DFT results

compound & symmetry & system & functional & remark & Seebeck coefficient α for a doping density of 1e+18/cm³ at 600 K [μV/K] & Seebeck coefficient α for a doping density of 1e+19/cm³ at 600 K [μV/K] & Seebeck coefficient α for a doping density of 1e+20/cm³ at 600 K [μV/K] \\
\hline
Zn5Te4Se & P3m1 & holes & HSE06 + spin-orbit coupling & - & 435 & 246 & 119 \\
orthorhombic ordered Ba1.5Sr0.5Sn & Ibam & electrons as charge carriers & r2SCAN + spin-orbit coupling & The undoped crystal's own electrons and holes change the coefficient by 10 μV/K or more up to 10¹⁸ per cm³ at 300 K, up to 10¹⁹ at 600 K and up to 10²⁰ at 900 K, and the second set's often at heavier doping and lower temperature too. Those values, of which some even have their sign reversed, hang on the gap, and on giving electrons and holes the same relaxation time. r2SCAN usually makes a gap too narrow & -53 & -223 & -222 \\